Within r²SCAN, Sc3Ga3Al (space group C2/m, No. 12) is found to have a G of 54.2 GPa, a modulus of elasticity of 135 GPa, a Poisson's ratio ν of 0.24, a density ρ of 4.60 g/cm3, a bulk modulus (K) of 86.5 GPa and a universal elastic anisotropy (AU) of 0.24.
hexagonal close-packed Zr was studied in revPBE+D3, where its G (polycrystalline average) equals 35.4 GPa, its E_iso equals 95.0 GPa, its ν (polycrystalline) equals 0.341, its second-order elastic constant C11 equals 155 GPa, its second-order elastic constant C12 equals 65.9 GPa and its second-order elastic constant C13 equals 69.9 GPa. As measured, Zr (P63/mmc) has a shear modulus of 36.2 GPa (hcp, commercially pure (unalloyed reactor grade and grade 702)), a Young's modulus of 94.5 GPa (hcp, average), a Poisson's ratio of 0.33 (hcp, polycrystal, 97.6% purity, textured), a C11 of 144 GPa, a C12 of 72.8 GPa (hcp, single crystal, 298 K) and a C13 of 65.3 GPa (single crystal, 298 K).
Within GGA-PBEsol, TiVNb2N2 (space group Imm2, No. 44) is found to have a lowest zone-center optical phonon frequency (negative if imaginary) of 157.4 cm⁻¹.
La4N2Te2Se (space group C2/m, No. 12) was studied in HSE06 with spin–orbit coupling, where its intrinsic Seebeck coefficient at 600 K equals 79 μV/K and its intrinsic Seebeck coefficient at 900 K equals 17 μV/K.
BaTi2AlO6 (space group Cm) (+1% uniaxial strain along [001]) was studied in PBEsol+DMFT, where its largest persistent d-electron local moment in the paramagnet equals 0.985 μB and its maximum instantaneous local moment of a d shell equals 1.381 μB.
Tm on Ag's site in Ag2MgSnS4 (space group I-4) (site 2c at 0 0.5 0.25, in the growth that favours it most) was studied in r2SCAN with HSE06 band edges, where its defect formation energy of the +2 charge state for EF at the valence band edge equals 0.04 eV and its defect formation energy of the 0 charge state for EF at the valence band edge equals 3.01 eV.
LiBaCrF6 (space group P2_1/c, No. 14) was studied in r2SCAN+U, where its Js equals 0.29 T.
Ti4NbTe8 (space group C2/m, No. 12) was studied in r2SCAN+rVV10, where its Te 5p orbital occupancy per atom equals 4.4 and its EF-referenced center of mass of the occupied Te 5p partial DOS equals -3.16 eV.